We ran harmonic phonons (r²SCAN+U, with PBEsol+U's Born charges) on ordered Hf0.5Ti0.5F3 in Fm-3m and found that its first phononic bandgap edge ratio f_upper/f_lower from r2SCAN+U (1 when there is no gap) is 1.07, its zero-point energy (r2SCAN+U) is 48.0 meV atom⁻¹, its vibrational contribution to the entropy at T = 298 K from r2SCAN with a Hubbard U correction is 112.8 J/(mol K) and its harmonic isochoric heat capacity at 298 K from r2SCAN with a Hubbard U correction is 84.8 J/(mol K). We ran r²SCAN on La3Pd2Cu4 in C2/m and found that its convex hull distance ΔE_hull is 13 meV atom⁻¹, its cohesive energy is 4.40 eV atom⁻¹, its DOS at the Fermi level is 0.67 per eV per atom, its γ_band is 14.31 mJ/(mol K²) and its mass density is 7.66 g/cc. When Co4Ge5 in P-4c2 is calculated with r²SCAN, the convex hull distance ΔE_hull is 73 meV atom⁻¹, the cohesive energy is 4.28 eV atom⁻¹, the DOS at the Fermi level is 0.06 per eV per atom, the γ_band is 1.35 mJ/(mol K²) and the mass density is 8.05 g/cc. We ran PBEsol+DMFT on ordered NiTe0.5Se1.5 in R-3m and found that its electronic heat capacity coefficient is 4.605 mJ/(mol K²).